Calculated properties

CaHfMoO6 in F-43m
functional: GGA-PBE
lowest ω_opt(Γ) (< 0 if imaginary): -176.1 cm⁻¹
one-third of the trace of the high-frequency dielectric tensor: 6.091

InGeF6 in R-3
functional: r²SCAN+rVV10
magnetic moment: 0.0 μB per atom